First-principles data

| Formula | Space group | Case | Functional | Adsorption energy of N by RPBE [eV] |
|---|---|---|---|---|
| YMgCo2Ni2 | Imm2 | (011)-oriented surface | RPBE | -1.11 |